Simulation summary

Within r2SCAN, monoclinic BaSrMg2 (No. 8) is found to have an interband ε2 (3 eV) of 5.7 and an interband ε2 (5 eV) of 1.9. tetragonal PtZnGa (No. 129) was studied in r2SCAN, where its interband ε2 (0.5 eV) equals 28, its interband ε2 (0.75 eV) equals 36, its interband ε2 (1 eV) equals 37, its interband ε2 (1.25 eV) equals 32, its interband ε2 (1.5 eV) equals 23 and its interband ε2 (2 eV) equals 8.4. tetragonal Sr2IrPt3Ge4 (No. 115) was studied in r2SCAN, where its interband ε2 (0.5 eV) equals 51, its interband ε2 (0.75 eV) equals 50, its interband ε2 (1 eV) equals 31, its interband ε2 (1.25 eV) equals 31, its interband ε2 (1.5 eV) equals 29 and its interband ε2 (2 eV) equals 16. orthorhombic Cu5Au6Zn (No. 71) was studied in r2SCAN, where its interband ε2 (0.5 eV) equals 20, its interband ε2 (0.75 eV) equals 12, its interband ε2 (1 eV) equals 6.5, its interband ε2 (1.25 eV) equals 3.1, its interband ε2 (1.5 eV) equals 2.0 and its interband ε2 (2 eV) equals 4.7. tetragonal RuS (No. 129) was studied in r²SCAN+rVV10, where its interband ε2 (3 eV) equals 21 and its interband ε2 (5 eV) equals 3.6. Ti3InN (Pm-3m) was studied in r2SCAN, where its interband ε2 (0.5 eV) equals 61, its interband ε2 (0.75 eV) equals 44, its interband ε2 (1 eV) equals 28, its interband ε2 (1.25 eV) equals 22, its interband ε2 (1.5 eV) equals 18 and its interband ε2 (2 eV) equals 20. Within r2SCAN, tetragonal TaNb4C4 (No. 87) is found to have an interband ε2 (0.5 eV) of 71, an interband ε2 (0.75 eV) of 41, an interband ε2 (1 eV) of 35, an interband ε2 (1.25 eV) of 29, an interband ε2 (1.5 eV) of 30 and an interband ε2 (2 eV) of 25. Within r2SCAN, Ti2RuIr (P4/mmm) is found to have an interband ε2 (3 eV) of 29 and an interband ε2 (5 eV) of 15. Within r2SCAN, monoclinic Zr6GeAs3P2 (No. 12) is found to have an interband ε2 (3 eV) of 12 and an interband ε2 (5 eV) of 11. hexagonal LaCuGe (No. 194) was studied in r2SCAN, where its interband ε2 (3 eV) equals 13 and its interband ε2 (5 eV) equals 10. Ta2CAs (R3m) was studied in r2SCAN, where its interband ε2 (3 eV) equals 17 and its interband ε2 (5 eV) equals 11. Within r²SCAN+rVV10, rhombohedral Y8Ge3Te4S (No. 166) is found to have an interband ε2 (0.5 eV) of 4.4, an interband ε2 (0.75 eV) of 1.2, an interband ε2 (1 eV) of 1.8, an interband ε2 (1.25 eV) of 5.4, an interband ε2 (1.5 eV) of 8.5 and an interband ε2 (2 eV) of 10. Within r2SCAN, tetragonal Sc4Cd3Al (No. 123) is found to have an interband ε2 (0.5 eV) of 26, an interband ε2 (0.75 eV) of 13, an interband ε2 (1 eV) of 19, an interband ε2 (1.25 eV) of 30, an interband ε2 (1.5 eV) of 26 and an interband ε2 (2 eV) of 17. monoclinic Ba2Au2Al (No. 12) was studied in r2SCAN, where its interband ε2 (0.5 eV) equals 52, its interband ε2 (0.75 eV) equals 41, its interband ε2 (1 eV) equals 30, its interband ε2 (1.25 eV) equals 24, its interband ε2 (1.5 eV) equals 20 and its interband ε2 (2 eV) equals 13. Within r2SCAN, tetragonal SrRhAuGa2 (No. 129) is found to have an interband ε2 (3 eV) of 8.9 and an interband ε2 (5 eV) of 7.3. CaAlGe (P63/mmc) was studied in r2SCAN, where its interband ε2 (0.5 eV) equals 1.8, its interband ε2 (0.75 eV) equals 3.1, its interband ε2 (1 eV) equals 3.5, its interband ε2 (1.25 eV) equals 14, its interband ε2 (1.5 eV) equals 19 and its interband ε2 (2 eV) equals 18. Within r2SCAN, cubic TiRhCuIn (No. 216) is found to have an interband ε2 (0.5 eV) of 21, an interband ε2 (0.75 eV) of 4.9, an interband ε2 (1 eV) of 20, an interband ε2 (1.25 eV) of 31, an interband ε2 (1.5 eV) of 27 and an interband ε2 (2 eV) of 20. tetragonal Mg3Ga12Sn (No. 123) was studied in r2SCAN, where its interband ε2 (3 eV) equals 6.4 and its interband ε2 (5 eV) equals 1.6. RuIrGe2 (Pmc21) was studied in r2SCAN, where its interband ε2 (0.5 eV) equals 7.9, its interband ε2 (0.75 eV) equals 17, its interband ε2 (1 eV) equals 22, its interband ε2 (1.25 eV) equals 18, its interband ε2 (1.5 eV) equals 14 and its interband ε2 (2 eV) equals 15. Within r2SCAN, tetragonal Pt4B (No. 129) is found to have an interband ε2 (0.5 eV) of 112, an interband ε2 (0.75 eV) of 56, an interband ε2 (1 eV) of 40, an interband ε2 (1.25 eV) of 32, an interband ε2 (1.5 eV) of 25 and an interband ε2 (2 eV) of 19. YTiPd6 (P4/mmm) was studied in r2SCAN, where its interband ε2 (3 eV) equals 27 and its interband ε2 (5 eV) equals 7.4. Nd2Ir3Ge5 (Ibam) was studied in r2SCAN, where its interband ε2 (0.5 eV) equals 61, its interband ε2 (0.75 eV) equals 31, its interband ε2 (1 eV) equals 21, its interband ε2 (1.25 eV) equals 21, its interband ε2 (1.5 eV) equals 19 and its interband ε2 (2 eV) equals 14. Ta5W4Cu (P4/mmm) was studied in r2SCAN, where its interband ε2 (0.5 eV) equals 91, its interband ε2 (0.75 eV) equals 56, its interband ε2 (1 eV) equals 42, its interband ε2 (1.25 eV) equals 39, its interband ε2 (1.5 eV) equals 22 and its interband ε2 (2 eV) equals 20. rhombohedral As8Se9 (No. 166) was studied in r²SCAN+rVV10, where its interband ε2 (0.5 eV) equals 11, its interband ε2 (0.75 eV) equals 8.1, its interband ε2 (1 eV) equals 13, its interband ε2 (1.25 eV) equals 21, its interband ε2 (1.5 eV) equals 26 and its interband ε2 (2 eV) equals 38.